Calculated properties

Within HSE06, TaZnRhAl (F-43m) is found to have a unit-cell volume of 239.9 Å³ and a number of formula units Z of 4.
Within LDA, ordered HgSe0.5S0.5 (Cm, #8) is found to have a unit-cell volume of 422.6 Å³ and a number of atoms in the cell of 16.
BaLi4As2 (barium lithium arsenide) (R-3m, #166) was studied in PBEsol, where its unit-cell volume (hexagonal axes, 21 atoms) equals 421.5 Å³.
Within r²SCAN+rVV10, ordered Ti0.5Hf0.5C (P3m1, #156) is found to have a unit-cell volume of 53.80 Å³, a number of atoms in the cell of 4 and a volume per atom of 13.45 Å³.
ordered Cs0.5Rb1.5IrClBr5 (Pmm2, #25) was studied in r2SCAN, where its unit-cell volume (18 atoms) equals 573.1 Å³.
triclinic dimagnesium diborate was studied in r2SCAN, where its unit-cell volume equals 170.6 Å³ and its number of atoms in the cell equals 18.
ScTi2AlC (scandium titanium aluminum carbide) (P4/mmm, #123) was studied in r2SCAN, where its unit-cell volume (5 atoms) equals 78.00 Å³.
Within SG4, Pb2SeTe (P-3m1, #164) is found to have a unit-cell volume of 305.7 Å³ and a number of formula units Z of 2.
Within EAM (force field), the Ni-Al compound Ni4Al (Imma, #74) is found to have a unit-cell volume of 242.9 Å³ and a number of formula units Z of 4.
the Ta-W-Co-Ru compound TaWCoRu5 (Immm, #71) was studied in HSE06, where its unit-cell volume (16 atoms) equals 218.8 Å³ and its volume per atom equals 13.67 Å³.
the Mg-La-Pt compound Mg2LaPt (Cmcm, #63) was studied in BEEF-vdW, where its unit-cell volume equals 383.7 Å³ and its number of atoms in the cell equals 16.
ScHTeSe (Cmc21, #36) was studied in HSE06+D3, where its unit-cell volume equals 390.8 Å³ and its number of formula units Z equals 4.
silver(I) cyanide (P6mm, #183) was studied in r²SCAN+D3(BJ) (remark: doubtful: it relaxed to a cell whose proportions differ from the given one's by over 8%), where its unit-cell volume equals 50.15 Å³ and its number of formula units Z equals 1.
Within HSEsol, rubidium tetrafluoroaurate(III) (I4/mcm, #140) is found to have a unit-cell volume of 451.4 Å³ and a number of formula units Z of 4.
Within SCAN, NaTlS2 (P-6m2) is found to have a unit-cell volume of 104.4 Å³, a number of formula units Z of 1 and a volume per atom of 26.09 Å³.
Within PET-OMAD-S+D3(BJ) (machine-learned potential), cubic TiS2 (Fd-3m) is found to have a unit-cell volume (Z = 16) of 830.9 Å³.